Calculations on a neutral C interstitial in RhCu7 [Fm-3m] (32-atom cell, Rh-rich) with SOGGA yield a defect formation energy of 1.7 eV.
Calculations on a neutral vacancy on the N sublattice (VN) in Al8 C3 N4 [Cm] (under nitrogen-rich conditions) with r2SCAN meta-GGA yield a defect formation energy of 5.2 eV.
Calculations on a neutral H interstitial (H_i) in Hf4 In1 N3 [P63/mmc] (48 atoms per supercell, pure elements as reference) with PET-MAD-S 1.6 (machine-learned potential) yield a defect formation energy of -0.1 eV.
Calculations on a neutral O interstitial (O_i) in As3 Sn3 Y10 [P-62m] (32 atoms per supercell, pure elements as reference) with MACE-MPA-0 (machine-learned potential) yield a defect formation energy of -5.9 eV.
Calculations on a neutral vacancy on the Sn sublattice (VSn) (site 2 of 2) in C2 Ge2 Si3 Sn1 [P3m1] (48 atoms per supercell, pure elements as reference) with rev-vdW-DF2 (remark: doubtful: it includes the strain energy of another functional's geometry) yield a defect formation energy of -0.5 eV.
With SG4, we obtain for a neutral S self-interstitial (S_i) in Pt3 S3 Se1 Te2 [P3m1] (36 atoms per supercell, pure elements as reference) (remark: doubtful: it includes the strain energy of another functional's geometry) a defect formation energy of 0.8 eV.
Calculations on a neutral Ti vacancy in PbTi3O7 [P21/m] (site 2e at 0.69 0.25 0.57, Ti-rich) with r2SCAN meta-GGA yield a defect formation energy of 12.1 eV.
Calculations on a neutral W-on-Nb antisite (WNb) in Mo1 Nb2 Se8 W1 [P-6m2] (36 atoms per supercell, pure elements as reference) with rev-vdW-DF2 (remark: doubtful: it includes the strain energy of another functional's geometry) yield a defect formation energy of 0.9 eV.
Calculations on a neutral Sn vacancy in Ba3Pt7Sn2 [C2/m] (36-atom cell, from the pure elements) with r2SCAN meta-GGA yield a defect formation energy of 0.9 eV.
Calculations on a neutral Ca-on-Pb antisite (CaPb) in Ca1 O6 Pb2 Pt1 [Cmmm] (30 atoms per supercell, pure elements as reference) with DFT (PBEsol) yield a defect formation energy of -3.4 eV.
Calculations on a neutral vacancy on the S sublattice (VS) in Pt1 S1 [P42/m] (under sulfur-rich conditions) with r2SCAN meta-GGA yield a defect formation energy of 4.0 eV.
With r2SCAN meta-GGA, we obtain for a neutral vacancy on the S sublattice (VS) in S2 Sr1 [C2/c] (Sr-rich case, periodic cell with 24 atoms) a defect formation energy of -1.6 eV.